We ran r2SCAN on LiBaPO<sub>4</sub> (space group P31c, No. 159) and found that its static ε<sub>r</sub> is 8.5.

We ran r2SCAN+U and HSE06 on Ti<sub>2</sub>V<sub>2</sub>O<sub>7</sub> (space group P1, No. 1) and found that its static ε<sub>r</sub> is 14.4.

We ran r2SCAN and HSE06 on BaGd<sub>2</sub>Si<sub>3</sub>O<sub>10</sub> (space group P2<sub>1</sub>/m, No. 11) and found that its static ε<sub>r</sub> is 10.6.

When Ca<sub>3</sub>Ga<sub>2</sub>Ge<sub>3</sub>O<sub>12</sub> (space group Ia-3d, No. 230) is calculated with r2SCAN, the static ε<sub>r</sub> is 10.0.

We ran r2SCAN+rVV10 on Cu<sub>2</sub>SiTe<sub>3</sub> (space group Cc, No. 9) and found that its static ε<sub>r</sub> is 15.6.

When wurtzite AlN is calculated with r2SCAN, the static ε<sub>r</sub> is 8.2. In experiments on it, the static permittivity is 8.8 (wurtzite).

When AgZnF<sub>5</sub> (space group P-1, No. 2) is calculated with r2SCAN, the static ε<sub>r</sub> is 9.7.

We ran r2SCAN on Tl<sub>2</sub>Pt<sub>3</sub>SnS<sub>6</sub> (space group P-3m1, No. 164) and found that its static ε<sub>r</sub> is 16.3.

When KAs (space group P2<sub>1</sub>2<sub>1</sub>2<sub>1</sub>, No. 19) is calculated with r2SCAN and r2SCAN+rVV10, the static ε<sub>r</sub> is 10.0.

When VNO (space group P2<sub>1</sub>/c, No. 14) is calculated with PBEsol (remark: doubtful), the static ε<sub>r</sub> is 38.6.

When Ag<sub>2</sub>Cr<sub>2</sub>SnS<sub>6</sub> (space group C2/m, No. 12) is calculated with r2SCAN and PBEsol+U, the static ε<sub>r</sub> is 10.3.

When Nb2O2F3 (space group C2/c) is calculated with r2SCAN and HSE06, the static ε<sub>r</sub> is 13.9.

We ran PBEsol on BaAl<sub>2</sub>SnO<sub>6</sub> (space group R-3, No. 148) and found that its static ε<sub>r</sub> is 10.4.

We ran r2SCAN+rVV10 and HSE06 on C<sub>4</sub>H<sub>6</sub>CuN<sub>8</sub> (space group P2<sub>1</sub>/c, No. 14) and found that its static ε<sub>r</sub> is 4.4.

When Y<sub>2</sub>SeH<sub>4</sub> (space group R-3m, No. 166) is calculated with r2SCAN+D3(BJ), the static ε<sub>r</sub> is 15.9.

When Li<sub>2</sub>TeS<sub>3</sub> (space group P2<sub>1</sub>/c, No. 14) is calculated with r2SCAN, the static ε<sub>r</sub> is 15.5.

When HgCd3Te4 (space group P-4m2) is calculated with r2SCAN and r2SCAN+rVV10, the static ε<sub>r</sub> is 13.0.

We ran LDA on Ba<sub>2</sub>AlTaO<sub>6</sub> (space group Fm-3m, No. 225) and found that its static ε<sub>r</sub> is 21.8.

We ran PBEsol on Zn2Sn3O8 (space group C2/m) and found that its static ε<sub>r</sub> is 12.5.

We ran r2SCAN+U and HSE06 on Ca<sub>3</sub>Fe<sub>2</sub>TiO<sub>8</sub> (space group P2<sub>1</sub>, No. 4) and found that its static ε<sub>r</sub> is 25.1.

We ran r2SCAN on RhAs2 (space group P21/c) and found that its static ε<sub>r</sub> is 32.1.

When InGaCdO<sub>4</sub> (space group R3m, No. 160) (on the lattice of InGaZnO4) is calculated with PBEsol (remark: doubtful), the static ε<sub>r</sub> is 10.3.

We ran r2SCAN+D4 on BaLuO<sub>6</sub>Br (space group P312, No. 149) (on the lattice of BaLuO6I) and found that its static ε<sub>r</sub> is 12.9.

We ran r2SCAN+rVV10 and HSE06 on GdSI (space group Pmmn, No. 59) and found that its static ε<sub>r</sub> is 9.1.